Computed values

With r2SCAN, we obtain for MgP2 [#14] a K0 of 55 GPa.

With r2SCAN, we obtain for MgHf2S4 [#12] a K0 of 77 GPa.

With PET-OMat-S (machine-learned potential), we obtain for Ti6In2N [P4/mmm] a K0 of 121 GPa.

Calculations on Ba3Lu2Se6 [#139] with MACE-MPA-0 (machine-learned potential) yield a K0 of 41 GPa.

Calculations on BaNiSnGe2 [#107] with PBEsol yield a K0 of 75 GPa.

Calculations on V4W3 [R-3m] with MACE-MPA-0 (machine-learned potential) yield a K0 of 271 GPa.

With r2SCAN, we obtain for CaLaCo4P4 [P4/mmm] a K0 of 106 GPa.

Calculations on Be2SiO4 [#148] with r2SCAN yield a K0 of 191 GPa. In experiments on Be2SiO4 (R-3), the bulk modulus is 212.8 GPa (phenacite, single crystal, 298 K, adiabatic).

With r2SCAN, we obtain for LiAlSiS4 [#82] a K0 of 36 GPa.

Calculations on Y3IrNi2 [#123] with HSE03 yield a K0 of 98 GPa.

Calculations on NaCdSbS3 [#15] with r²SCAN+rVV10 yield a K0 of 29 GPa.

Calculations on Sr2CaPd8Pt [#166] with r2SCAN yield a K0 of 113 GPa.

Calculations on Ru2CoAl3 [#65] with PBEsol yield a K0 of 209 GPa.

Calculations on LiMnO4·3H2O [#186] with r²SCAN+rVV10 yield a K0 of 28 GPa.

With r2SCAN, we obtain for LaPdZn2Al [#44] a K0 of 85 GPa.

With r2SCAN, we obtain for Fe3Ni4Zn [#123] a K0 of 187 GPa.

With LDA, we obtain for ordered Hg0.75Zn0.25S0.5Te0.5 [#38] a K0 of 56 GPa.

With PET-OMAD-S (machine-learned potential), we obtain for MgLaCu2 [#194] a K0 of 64 GPa.

Calculations on V2MnB2 [#71] with r2SCAN yield a K0 of 218 GPa.

With r2SCAN, we obtain for Ti4Fe3Cu [#229] (treated as non-magnetic) a K0 of 191 GPa.

Calculations on AgAuSn [R-3m] with PBEsol yield a K0 of 82 GPa.

Calculations on FeCoNi3Pt3 [#12] with MACE-MPA-0 (machine-learned potential) yield a K0 of 222 GPa.

With r2SCAN, we obtain for Ti5Pd [#123] a K0 of 117 GPa.

With r2SCAN, we obtain for AgZn2BO4 [#121] a K0 of 165 GPa.

With r²SCAN+rVV10, we obtain for Sc5SbTe4 [#71] a K0 of 70 GPa.

With EAM (force field), we obtain for AgW3 [#225] (remark: doubtful: the cell is unstable against strain in DFT) a K0 of 283 GPa.

With SevenNet-l3i5 (machine-learned potential), we obtain for TaHf2MoCo2 [#42] a K0 of 192 GPa.

With r²SCAN+rVV10, we obtain for Cs2AgSbCl6 double perovskite a K0 of 32 GPa.

Calculations on LaZrCo [#129] with r2SCAN yield a K0 of 83 GPa.

Calculations on Mn2TeCl2 [#72] with r²SCAN+rVV10 yield a K0 of 24 GPa.

With r2SCAN, we obtain for L21 Fe2NbAl a K0 of 227 GPa.

Calculations on PrRh3B2 [#191] with r2SCAN yield a K0 of 213 GPa.